According to r²SCAN, tetragonal Ca6Cu3N5 (space group P42mc) has a convex hull distance ΔE_hull of 12 meV atom⁻¹, a cohesive energy (E_coh) of 4.19 eV per atom and a D_calc of 3.60 g/cm³.
At the r²SCAN level, cubic Sc4CoGa12 (space group Im-3m) shows a reflectance at a wavelength of 450 nm of 57 %, a reflectance at a wavelength of 550 nm of 58 %, a reflectance at a wavelength of 633 nm of 57 % and a reflectance at a wavelength of 650 nm of 57 %.
According to r²SCAN, Na2In3Br4Cl (space group C2/m) has a static k value of 24.5.
At the r2SCAN+rVV10 level, C14H8CuF4N4O4 (space group P-1) shows a stiffness matrix element C24 of -1.4 GPa, a stiffness matrix element C25 of 0.0 GPa, a stiffness matrix element C26 of 14.6 GPa, a stiffness matrix element C34 of -12.2 GPa, a stiffness matrix element C35 of 4.0 GPa and a stiffness matrix element C36 of -7.2 GPa.
At the r2SCAN+rVV10 level, Ni(111) in contact with La2O3(0001) (A-type sesquioxide type) shows an interfacial separation of 1.70 Å.
At the HSE06 level, an In vacancy (VIn) in tetragonal AgZn2InTe4 (space group I-42m) (remark: further charges may be stable) shows a charge-state transition level (1+/0) referenced to the VBM of 0.31 eV, a charge-state transition level (1+/0) under the CBM of 1.22 eV, a charge-state transition level (0/1-) referenced to the VBM of 0.61 eV, a charge-state transition level (0/1-) under the CBM of 0.92 eV, a charge-state transition level (1-/2-) referenced to the VBM of 0.79 eV and a charge-state transition level (1-/2-) under the CBM of 0.74 eV.
At the PET-OMat-S (machine-learned potential) level, Ca2CuGa3Al4 (space group P-4m2) shows a lowest zone-centre optic mode frequency (negative when imaginary) of 41.71 1/cm.
At the r2SCAN+rVV10 level, La5GeS4 (space group I4/m) shows an unscreened plasma energy of the conduction electrons of 4.22 eV, a minimum unscreened plasma energy over polarizations of 4.03 eV, a lowest plasmon energy ħω_pl of 11.99 eV, a solar absorptivity of the opaque material of 56 %, a visible transmittance T_vis at a film thickness of 10 nm of 60 % and a width of the hyperbolic region of 0.00 eV.
At the r²SCAN level, M'-fergusonite EuTaO4 (at 600 K) shows a phonon thermal conductivity in the a direction inside one 100 nm grain of 3.2 W/m·K, a phonon thermal conductivity in the b direction inside one 100 nm grain of 2.4 W/m·K and a lattice thermal conductivity along the c axis within a single 100 nm grain of 3.4 W/m·K.
According to HSE06, a vacancy of O next to interstitial H in rutile TiO2 (space group P42/mnm) (remark: sensitive to the host's soft mode; the atom fills the vacancy) has a defect magnetic moment μ in the q = +1 state of 0 Bohr magnetons and a defect magnetic moment μ in the q = 0 state of 1 Bohr magnetons.
At the r2SCAN+rVV10 level, Sr3Pt2Sb4 (space group C2/m) shows a N_4d(EF) of Sr in states/(eV·Sr atom) of 0.24, a N_5d(EF) of Pt in states/(eV·Pt atom) of 0.28, a N_5s(EF) of Sb in states/(eV·Sb atom) of 0.025 and a N_5p(EF) of Sb in states/(eV·Sb atom) of 0.40.
According to r²SCAN, MnRh2In (space group P4/mmm) (+2% biaxial strain in the (001) plane) has a density of states within about 0.2 eV of the Fermi energy of 0.386 states/eV per atom, a mean magnitude of the group velocity on the Fermi surface of 4.715 10⁵ m/s, an electron spin polarization in an energy window around EF of 32.58 %, a highest spin moment of any atom of 4.098 Bohr magnetons, an energy difference ΔE with respect to the unstrained lattice of 8.796 meV atom⁻¹ and an average in-plane stress (σxx + σyy)/2 (tensile > 0) of 4.603 GPa.